First-principles data

At the r2SCAN+rVV10 level, glassy lanthanum aluminum oxynitride (La0.52Al0.48O0.93N0.38) (remark: a learned potential made the glass; this method failed its lab check; its conductivities tend to be low) shows an Allen-Feldman thermal conductivity at 600 K of 0.873 W m⁻¹ K⁻¹. At the r2SCAN+rVV10 level, amorphous Si62Al38 oxynitride with 50% N (remark: a learned potential made the glass; this method failed its lab check; its conductivities tend to be low) shows an Allen-Feldman thermal conductivity at 100 K of 0.494 W m⁻¹ K⁻¹, an Allen-Feldman thermal conductivity at 150 K of 0.784 W m⁻¹ K⁻¹, an Allen-Feldman thermal conductivity at 200 K of 1.00 W m⁻¹ K⁻¹, an Allen-Feldman thermal conductivity at 250 K of 1.17 W m⁻¹ K⁻¹, an Allen-Feldman thermal conductivity at 400 K of 1.45 W m⁻¹ K⁻¹ and an Allen-Feldman thermal conductivity at 500 K of 1.55 W m⁻¹ K⁻¹. At the r2SCAN+rVV10 level, glassy Se0.57S0.33Ge0.1 (remark: a learned potential made the glass; this method failed its lab check; its conductivities tend to be low) shows an Allen-Feldman thermal conductivity at 600 K of 0.128 W m⁻¹ K⁻¹. At the r2SCAN+rVV10 level, amorphous Si54Al23La18B5 oxide (remark: a learned potential made the glass; this method failed its lab check; its conductivities tend to be low) shows an Allen-Feldman thermal conductivity at 600 K of 0.897 W m⁻¹ K⁻¹. At the r2SCAN+rVV10 level, glassy Sn0.51Ga0.27Si0.12Zn0.1O1.77 (remark: a learned potential made the glass; this method failed its lab check; its conductivities tend to be low) shows an Allen-Feldman thermal conductivity at 600 K of 0.887 W m⁻¹ K⁻¹. According to r2SCAN+rVV10, glassy Se0.69As0.31 (remark: a learned potential made the glass; this method failed its lab check; its conductivities tend to be low) has an Allen-Feldman thermal conductivity at 100 K of 0.134 W m⁻¹ K⁻¹, an Allen-Feldman thermal conductivity at 150 K of 0.142 W m⁻¹ K⁻¹, an Allen-Feldman thermal conductivity at 200 K of 0.146 W m⁻¹ K⁻¹, an Allen-Feldman thermal conductivity at 250 K of 0.147 W m⁻¹ K⁻¹, an Allen-Feldman thermal conductivity at 400 K of 0.150 W m⁻¹ K⁻¹ and an Allen-Feldman thermal conductivity at 500 K of 0.150 W m⁻¹ K⁻¹. At the r2SCAN+rVV10 level, glassy boron-carbon-hydrogen (10 at.% B, 76 at.% C and 14 at.% H, 1.926 g/cm3) (remark: a learned potential made the glass; this method failed its lab check; its conductivities tend to be low) shows an Allen-Feldman thermal conductivity at 600 K of 2.31 W m⁻¹ K⁻¹. At the r2SCAN+rVV10 level, glassy Te0.67Si0.33 (remark: a learned potential made the glass; this method failed its lab check; its conductivities tend to be low) shows an Allen-Feldman thermal conductivity at 100 K of 0.104 W m⁻¹ K⁻¹, an Allen-Feldman thermal conductivity at 150 K of 0.110 W m⁻¹ K⁻¹, an Allen-Feldman thermal conductivity at 200 K of 0.114 W m⁻¹ K⁻¹, an Allen-Feldman thermal conductivity at 250 K of 0.116 W m⁻¹ K⁻¹, an Allen-Feldman thermal conductivity at 400 K of 0.119 W m⁻¹ K⁻¹ and an Allen-Feldman thermal conductivity at 500 K of 0.120 W m⁻¹ K⁻¹. At the r2SCAN+rVV10 level, amorphous Si75Al25 oxynitride with 20% N (remark: a learned potential made the glass; this method failed its lab check; its conductivities tend to be low) shows an Allen-Feldman thermal conductivity at 600 K of 1.17 W m⁻¹ K⁻¹. At the r2SCAN+rVV10 level, amorphous Al46Hf32Si22 oxide (remark: a learned potential made the glass; this method failed its lab check; its conductivities tend to be low) shows an Allen-Feldman thermal conductivity at 600 K of 1.01 W m⁻¹ K⁻¹. At the r2SCAN+rVV10 level, glassy Ta0.5Bi0.3Al0.12Nb0.08O2.08 (remark: a learned potential made the glass; this method failed its lab check; its conductivities tend to be low) shows an Allen-Feldman thermal conductivity at 600 K of 0.716 W m⁻¹ K⁻¹. According to r2SCAN+rVV10, amorphous Hf36Zr28Y20Sc16 oxide (remark: a learned potential made the glass; this method failed its lab check; its conductivities tend to be low) has an Allen-Feldman thermal conductivity at 100 K of 0.435 W m⁻¹ K⁻¹, an Allen-Feldman thermal conductivity at 150 K of 0.613 W m⁻¹ K⁻¹, an Allen-Feldman thermal conductivity at 200 K of 0.742 W m⁻¹ K⁻¹, an Allen-Feldman thermal conductivity at 250 K of 0.832 W m⁻¹ K⁻¹, an Allen-Feldman thermal conductivity at 400 K of 0.972 W m⁻¹ K⁻¹ and an Allen-Feldman thermal conductivity at 500 K of 1.01 W m⁻¹ K⁻¹. At the r2SCAN+rVV10 level, glassy Ga0.62Zn0.38O1.31 (remark: a learned potential made the glass; this method failed its lab check; its conductivities tend to be low) shows an Allen-Feldman thermal conductivity at 100 K of 0.471 W m⁻¹ K⁻¹, an Allen-Feldman thermal conductivity at 150 K of 0.608 W m⁻¹ K⁻¹, an Allen-Feldman thermal conductivity at 200 K of 0.697 W m⁻¹ K⁻¹, an Allen-Feldman thermal conductivity at 250 K of 0.757 W m⁻¹ K⁻¹, an Allen-Feldman thermal conductivity at 400 K of 0.850 W m⁻¹ K⁻¹ and an Allen-Feldman thermal conductivity at 500 K of 0.879 W m⁻¹ K⁻¹. At the r2SCAN+rVV10 level, glassy boron-nitrogen-hydrogen (49 at.% B, 21 at.% N and 30 at.% H, 2.272 g/cm3) (remark: a learned potential made the glass; this method failed its lab check; its conductivities tend to be low) shows an Allen-Feldman thermal conductivity at 600 K of 1.90 W m⁻¹ K⁻¹.